Simulation summary

1. SrMgAuGa2 [Imm2]: r2SCAN meta-GGA ρλ along the worst axis 16.0 ×10⁻¹⁶ Ω m²